With hybrid DFT (HSE06), we obtain for TiSn3O8 (Pc) a net magnetic moment of 0.00 μB/formula unit. With r²SCAN+rVV10, we obtain for chalcopyrite SnCdAs2 a net magnetic moment of 0.00 μB/formula unit.